Computed values

| compound | symmetry | method | result |
|---|---|---|---|
| Hf₂Au₂CuZnAl₂ | No. 115 | GAM | unit-cell volume (8 atoms) 137.5 Å³ |
| LiCd₂AlS₄ | No. 121 | AM05 | unit-cell volume (Z = 2) 358.8 Å³; volume per atom 22.42 Å³ |
| rock-salt muriate of potash | - | rVV10 | unit-cell volume 242.6 Å³; number of formula units Z 4; volume per atom 30.33 Å³ |
| Cs₂BaI₄ | No. 12 | PBEsol | unit-cell volume (Z = 2) 700.7 Å³ |